DFT results

crystal; space group; system; functional; result
CIF3; Cmc21; +1.5% biaxial strain in the (010) plane; HSEsol; calculated smallest direct gap 4.750 eV
langasite-type La3Ga5SnO14; -; -; PBEsol; mean electron effective mass 0.40 electron masses
Y2RhPt3Ga4; P-4m2; -; r2SCAN; "shear modulus 23.9 GPa; Young's modulus 67.8 GPa; Poisson ratio 0.42; density 10.5 g/cm³; hydrostatic bulk modulus 142 GPa; universal anisotropy index 4.3"
MoS2; P-6m2; holes; HSE06 + SOC; "Seebeck coefficient at 300 K (doping 1e+18 per cm³) 487 μV/K; Seebeck coefficient at 300 K (doping 1e+19 per cm³) 292 μV/K; Seebeck coefficient at 300 K (doping 1e+20 per cm³) 118 μV/K; Seebeck coefficient at 300 K (doping 1e+21 per cm³) 46 μV/K"